Rh₇Cd (No. 225)
functional: HSE06
remark: doubtful: the k-mesh, or the interpolation on it, may be too coarse
density of states within about 0.2 eV of the Fermi energy: 0.691 states/eV per atom

ScAlO₃ perovskite (No. 62)
functional: r2SCAN
E_form: -3.57 eV per atom